OsSn2 (space group Fmmm, orthorhombic) by PBEsol → unit cell volume (Z = 8) 466.8 Å³
KMoN2 (space group C2/c) by r2SCAN+rVV10 → unit cell volume 573.1 Å³, number of formula units Z 8, volume per atom 17.91 Å³
α-Ga2O3 (space group R-3c) by PET-MAD-S 1.6 (machine-learned potential) → unit cell volume (hexagonal axes) 289.9 Å³, number of formula units Z 6
Ni3SnBi (space group P-6m2, hexagonal) by MACE-MPA-0 (machine-learned potential) → unit cell volume (5 atoms) 84.13 Å³
CrFePt2Ni4 (space group Pmmm, orthorhombic) by PET-OMat-S (machine-learned potential) → cell volume V 99.53 Å³, number of atoms in the cell 8
Li7SbO6 (space group R3) by r2SCANh → cell volume (hexagonal axes, 42 atoms) 381.4 Å³
Sr3WO6 (space group P43) by r2SCAN+U → unit-cell volume 1158 Å³, number of formula units Z 8
AgLaRu2Ge2 (space group P4mm) by HSE06 → cell volume 116.1 Å³, number of formula units Z 1, volume per atom 19.35 Å³